formula; space group; case; theory; formation energy [eV]
Al2Ru3TaTi4; P4mm, tetragonal; neutral Ru-on-Al antisite (next to 4 Al, 2 Ru and 8 Ti), 40-atom cell, from the pure elements; DFT-r2SCAN; -1.14
Ba3BPS7; Pnma, orthorhombic; neutral S vacancy, site 4c at 0.47 0.25 0.92, S-rich; r²SCAN+rVV10; 1.52